Calculated properties

r²SCAN predicts that LiYMg$_{6}$ in P-43m, No. 215 (remark: the magnetic order is undecided) has a total spin moment per formula unit of 0.62 μB.

r2SCAN+rVV10 predicts that CuNbMo$_{2}$Se$_{6}$ in P2/m, No. 10 has a magnetic moment of 0.00 μB/formula unit.

vdW-DF-cx gives CuCd(SeO3)2 in P21/c (remark: in its own antiferromagnetic order) a magnetic moment of 0.00 μB/formula unit.

DFT-LDA gives sodium manganese trifluoride (NaMnF$_{3}$) in Pnma, No. 62 (remark: in its own antiferromagnetic order) a net moment per formula unit of 0.00 μB.

r2SCAN+U+rVV10 gives CrVO4-type VPO4 in Cmcm a total magnetic moment of 0.00 μB/formula unit.

r²SCAN predicts that NiAs-type vanadium monotelluride has a total magnetic moment of 0.00 μB/formula unit.

r²SCAN gives Cu2ZrCl6 in C2/m a magnetic moment of 0.00 μB/formula unit.

r²SCAN gives NdNiP$_{2}$ in I-4m2, No. 119 (remark: 4f moments left out) a magnetic moment of 0.00 μB/formula unit.

WC predicts that trirutile-type nickel tantalate (remark: other calculations of this phase find no net moment) has a total magnetic moment per formula unit of 2.00 μB.

r²SCAN predicts that Ba1 C2 N6 Th2 in R-3m has a magnetic moment per formula unit of 0.00 μB.

r²SCAN predicts that Hf$_{10}$CoSb$_{5}$ in I422, No. 97 (remark: the magnetic order is undecided) has a magnetic moment of 1.53 μB/formula unit.

r2SCAN+U+rVV10 gives Fe$_{2}$PtI$_{8}$ in C2/m, No. 12 a total magnetic moment of 0.00 μB per formula unit.

mTASK predicts that HfCrIr$_{6}$ in P4/mmm, No. 123 has a net magnetic moment of 0.00 μB per formula unit.

r²SCAN predicts that Ti$_{6}$Fe$_{5}$Ga in Immm, No. 71 has a net magnetic moment of 2.14 μB per formula unit.

r2SCAN+rVV10 predicts that Mo$_{2}$CF$_{2}$ in P-3m1, No. 164 has a total spin moment of 0.00 μB/formula unit.

r²SCAN predicts that ThNF in R-3m has a total spin moment per formula unit of 0.00 μB.